DFT results

wurtzite BeSe in P63mc by r2SCAN+SOC -> split-off energy Δso 0.44 eV, valence-band spin splitting 0.00 meV, spin-splitting energy ΔE (CB) 0.00 meV